First-principles data

Calculations on Zr12O13 [C2] with r2SCAN yield a net moment of 0.00 μB per formula unit. With RPBE, we obtain for haydeeite (Cu3Mg(OH)6Cl2) (remark: in its own antiferromagnetic order) a net moment of 0.00 μB per formula unit. With r2SCAN, we obtain for Er2Rh3Si [R-3m] (remark: 4f moments left out) a net moment of 0.00 μB per formula unit. Calculations on Ga3FeO6 [R3] with PBE (remark: another spin order may be lower) yield a net moment of 5.00 μB per formula unit. Calculations on TmPt2 [Fd-3m] with PBE+D3 (remark: 4f moments left out) yield a net moment of 0.00 μB per formula unit. With r2SCAN, we obtain for Mn4Rh4CuIr3Si4 [P-43m] (remark: another spin order may be lower) a net moment of 18.83 μB per formula unit. With r2SCAN, we obtain for RuIn2 [Fddd] a net moment of 0.00 μB per formula unit. With r2SCAN, we obtain for Cs3InF6 [Fm-3m] a net moment of 0.00 μB per formula unit. With r2SCAN+rVV10, we obtain for SnSe3 [C2/m] a net moment of 0.00 μB per formula unit. Calculations on LaPr4Ga [P4/mmm] with r2SCAN (remark: 4f moments left out) yield a net moment of 0.00 μB per formula unit. With PBE, we obtain for CrVO4-type AlPO4 a net moment of 0.00 μB per formula unit. With PBEsol, we obtain for YZrSb [I4/mmm] a net moment of 0.00 μB per formula unit. With r2SCAN, we obtain for CsCl-type MnPd a net moment of 0.00 μB per formula unit. Calculations on BaSrMn2Sn2Sb2 [Amm2] with PBEsol (remark: another spin order may be lower) yield a net moment of 5.59 μB per formula unit. With r2SCAN, we obtain for NiMnS2 [P3m1] a net moment of 3.0 μB per formula unit. With r2SCAN+rVV10, we obtain for WMoCo6 [P-6m2] (remark: other calculations of this phase find no net moment) a net moment of 3.56 μB per formula unit. Calculations on Hf2Zr2Ir2CoNi [P-4m2] with HSE12s (remark: another spin order may be lower) yield a net moment of 3.00 μB per formula unit. Calculations on SrMn3Al9 [C2/m] with r2SCAN yield a net moment of 0.00 μB per formula unit. With PBE, we obtain for CsCl-type AgGd (remark: other calculations of this phase find no net moment) a net moment of 7.65 μB per formula unit. With r2SCAN, we obtain for BaCu13 [Fm-3c] a net moment of 0.00 μB per formula unit. Calculations on Mo4CoRh [F-43m] with HSE06 (remark: another spin order may be lower) yield a net moment of 1.81 μB per formula unit. With vdW-DF3-opt2, we obtain for Ba3SbTe [P3m1] a net moment of 0.00 μB per formula unit. Calculations on Fe2Co3Al [P-3m1] with r2SCAN yield a net moment of 10.00 μB per formula unit. Calculations on Re2C [P63/mmc] with r2SCAN yield a net moment of 0.00 μB per formula unit.